First-principles data

Task: estimate the MACE-MPA-0 (machine-learned potential) result for Ge₄TeSe₃ (R3m).
Answer: unit cell volume (hexagonal axes) 601.1 Å³ and number of formula units Z 3

Task: estimate the r²SCANh result for CaV₂O₆ (calcium metavanadate) (C2/m).
Answer: unit-cell volume (18 atoms) 254.2 Å³

Q: What does PBEsol+D3(BJ) give for CdMgSe₂ (R3̄m)?
A: The volume of the unit cell (hexagonal axes) is 245.8 Å³, the number of formula units Z is 3 and the volume per atom is 20.49 Å³.

Q: What does r²SCAN give for Ga₅Ni₂Ti₄ (P2/m)?
A: The unit cell volume (11 atoms) is 162.9 Å³.